Calculated properties

Sr4Cd2BiSb3 (Cm) | GGA-PBEsol | volume of the conventional unit cell 659.0 Å³ | number of atoms in the cell 20
Cd3SSe2 (Cm) | PBE+D3(BJ) | unit cell volume 662.4 Å³ | number of formula units Z 4